Simulation summary

- CsNaI2 (P4/mmm): DFT (LDA) (remark: doubtful: the cell and its end members may not have kept one structure) mixing enthalpy with respect to Fm-3m NaI and Fm-3m CsI 124.5 meV per atom